{"formula": "Rb₂AgCeF₆ (rubidium silver cerium fluoride)", "sg": "P2₁/c", "xc": "r2SCAN+U", "remark": "the magnetic order is undecided", "total magnetic moment [μB/formula unit]": 1.0}
{"formula": "CaTi₂Mn₂O₉ (calcium titanium manganese oxide)", "sg": "Pmmn", "xc": "PBE+U", "remark": "another spin order may be lower", "total magnetic moment [μB/formula unit]": 6.01}